Calculated properties

According to r²SCAN, Zr4AlN2 [No. 63] (face: (1 1 0)) has a surface energy of the lowest termination of (110) of 1.91 J/m².